Computed values

## chalcopyrite AgGaSe2 (I-42d)
r²SCAN + spin-orbit coupling results
remark: The undoped crystal's own electrons and holes change the coefficient by 10 μV/K or more up to 10¹⁸ per cm³ at 900 K, and the second set's often at heavier doping and lower temperature too. Those values hang on the gap, and on giving electrons and holes the same relaxation time. r2SCAN usually makes a gap too narrow. HSE06 gives these bands a gap of 1.41 eV
undoped conductivity over relaxation time (a, 600 K): 0.00094 ×10¹⁸ per Ω m s
undoped conductivity over relaxation time (a, 900 K): 0.030 ×10¹⁸ per Ω m s
undoped conductivity over relaxation time (c, 600 K): 0.0011 ×10¹⁸ per Ω m s
undoped conductivity over relaxation time (c, 900 K): 0.033 ×10¹⁸ per Ω m s

## SnZnAsP (Cc)
r²SCAN + spin-orbit coupling results
remark: The undoped crystal's own electrons and holes change the coefficient by 10 μV/K or more up to 10¹⁸ per cm³ at 900 K, and the second set's often at heavier doping and lower temperature too. Those values hang on the gap, and on giving electrons and holes the same relaxation time. r2SCAN usually makes a gap too narrow. HSE06 gives these bands a gap of 1.14 eV
undoped conductivity over relaxation time (600 K): 0.0028 ×10¹⁸ per Ω m s
undoped conductivity over relaxation time (900 K): 0.054 ×10¹⁸ per Ω m s

## CaCuBi (P63/mmc)
r²SCAN + spin-orbit coupling results
remark: The undoped crystal's own electrons and holes change the coefficient by 10 μV/K or more up to 10²⁰ per cm³ at 300 K, up to 10²⁰ at 600 K and up to 10²⁰ at 900 K, and the second set's often at heavier doping and lower temperature too. Those values, of which some even have their sign reversed, hang on the overlap, and on giving electrons and holes the same relaxation time. r2SCAN can close a real gap
undoped conductivity over relaxation time (a, 300 K): 30 ×10¹⁸ per Ω m s
undoped conductivity over relaxation time (a, 600 K): 33 ×10¹⁸ per Ω m s
undoped conductivity over relaxation time (a, 900 K): 38 ×10¹⁸ per Ω m s
undoped conductivity over relaxation time (c, 300 K): 5.6 ×10¹⁸ per Ω m s
undoped conductivity over relaxation time (c, 600 K): 6.6 ×10¹⁸ per Ω m s
undoped conductivity over relaxation time (c, 900 K): 8.9 ×10¹⁸ per Ω m s

## MgHg3Se4 (I-42m)
HSE06 + spin-orbit coupling results
undoped conductivity over relaxation time (a, 600 K): 0.0051 ×10¹⁸ per Ω m s
undoped conductivity over relaxation time (a, 900 K): 0.085 ×10¹⁸ per Ω m s
undoped conductivity over relaxation time (c, 600 K): 0.0048 ×10¹⁸ per Ω m s
undoped conductivity over relaxation time (c, 900 K): 0.081 ×10¹⁸ per Ω m s

## AlInSb$_2$ (R3m)
r²SCAN + spin-orbit coupling results
remark: The undoped crystal's own electrons and holes change the coefficient by 10 μV/K or more up to 10¹⁸ per cm³ at 900 K, and the second set's often at heavier doping and lower temperature too. Those values hang on the gap, and on giving electrons and holes the same relaxation time. r2SCAN usually makes a gap too narrow. HSE06 gives these bands a gap of 0.91 eV
undoped conductivity over relaxation time (a, 600 K): 0.0032 ×10¹⁸ per Ω m s
undoped conductivity over relaxation time (a, 900 K): 0.074 ×10¹⁸ per Ω m s
undoped conductivity over relaxation time (c, 600 K): 0.0023 ×10¹⁸ per Ω m s
undoped conductivity over relaxation time (c, 900 K): 0.055 ×10¹⁸ per Ω m s

## CuBaAs (P$\bar{6}$m2)
HSE06 + spin-orbit coupling results
undoped conductivity over relaxation time (a, 600 K): 0.10 ×10¹⁸ per Ω m s
undoped conductivity over relaxation time (a, 900 K): 1.0 ×10¹⁸ per Ω m s
undoped conductivity over relaxation time (c, 600 K): 0.027 ×10¹⁸ per Ω m s
undoped conductivity over relaxation time (c, 900 K): 0.27 ×10¹⁸ per Ω m s

## Zn$_2$Ba$_2$P$_2$O (C2/m)
HSE06 + spin-orbit coupling results
undoped conductivity over relaxation time (900 K): 0.00033 ×10¹⁸ per Ω m s

## AlCdSbS (R3m)
HSE06 + spin-orbit coupling results
undoped conductivity over relaxation time (a, 600 K): 0.00086 ×10¹⁸ per Ω m s
undoped conductivity over relaxation time (a, 900 K): 0.023 ×10¹⁸ per Ω m s
undoped conductivity over relaxation time (c, 600 K): 0.00067 ×10¹⁸ per Ω m s
undoped conductivity over relaxation time (c, 900 K): 0.019 ×10¹⁸ per Ω m s

## SrGe3S4 (Pm)
r²SCAN + spin-orbit coupling results
remark: The undoped crystal's own electrons and holes change the coefficient by 10 μV/K or more up to 10¹⁸ per cm³ at 900 K, and the second set's often at heavier doping and lower temperature too. Those values hang on the gap, and on giving electrons and holes the same relaxation time. r2SCAN usually makes a gap too narrow. HSE06 gives these bands a gap of 1.19 eV
undoped conductivity over relaxation time (best conducting, 600 K): 0.0016 ×10¹⁸ per Ω m s
undoped conductivity over relaxation time (best conducting, 900 K): 0.052 ×10¹⁸ per Ω m s
undoped conductivity over relaxation time (second, 600 K): 0.0012 ×10¹⁸ per Ω m s
undoped conductivity over relaxation time (second, 900 K): 0.037 ×10¹⁸ per Ω m s
undoped conductivity over relaxation time (third, 600 K): 0.00012 ×10¹⁸ per Ω m s
undoped conductivity over relaxation time (third, 900 K): 0.0036 ×10¹⁸ per Ω m s

## In$_4$Se$_3$ (Pnnm)
HSE06 + spin-orbit coupling results
undoped conductivity over relaxation time (c, 300 K): 9e-06 ×10¹⁸ per Ω m s
undoped conductivity over relaxation time (c, 600 K): 0.0073 ×10¹⁸ per Ω m s
undoped conductivity over relaxation time (c, 900 K): 0.094 ×10¹⁸ per Ω m s

## ZnCaSrSbAs (Cmc2$_1$)
r²SCAN + spin-orbit coupling results
remark: The undoped crystal's own electrons and holes change the coefficient by 10 μV/K or more up to 10¹⁸ per cm³ at 900 K, and the second set's often at heavier doping and lower temperature too. Those values hang on the gap, and on giving electrons and holes the same relaxation time. r2SCAN usually makes a gap too narrow. HSE06 gives these bands a gap of 0.83 eV
undoped conductivity over relaxation time (c, 300 K): 3.4e-06 ×10¹⁸ per Ω m s
undoped conductivity over relaxation time (c, 600 K): 0.0044 ×10¹⁸ per Ω m s
undoped conductivity over relaxation time (c, 900 K): 0.064 ×10¹⁸ per Ω m s

## HgZnTe2 (I-42d)
r²SCAN + spin-orbit coupling results
remark: The undoped crystal's own electrons and holes change the coefficient by 10 μV/K or more up to 10¹⁸ per cm³ at 600 K and up to 10¹⁹ at 900 K, and the second set's often at heavier doping and lower temperature too. Those values, of which some even have their sign reversed, hang on the gap, and on giving electrons and holes the same relaxation time. r2SCAN usually makes a gap too narrow. HSE06 gives these bands a gap of 0.79 eV
undoped conductivity over relaxation time (300 K): 0.00080 ×10¹⁸ per Ω m s
undoped conductivity over relaxation time (600 K): 0.075 ×10¹⁸ per Ω m s
undoped conductivity over relaxation time (900 K): 0.40 ×10¹⁸ per Ω m s